DFT results

Within r²SCAN+rVV10, rhombohedral KNaSn2Cl6 in R3 is found to have a maximum thickness-extensional electromechanical coupling k_t² of 25.4 %, a piezoelectric coefficient e_33 along the direction of its maximum of 0.78 C/m2, a maximum effective transverse piezoelectric coefficient e31,f of 0.79 C/m2, a (e31,f²/ε)_max of 4.4 GPa, a hydrostatic piezoelectric coefficient d_h of 19.8 pC/N and a largest squared coupling factor of the thickness-shear mode of 41.1 %.